At the r2SCAN level, VW2Ir3 [Pmmm] shows an interband ε2 (3 eV) of 26 and an interband ε2 (5 eV) of 14.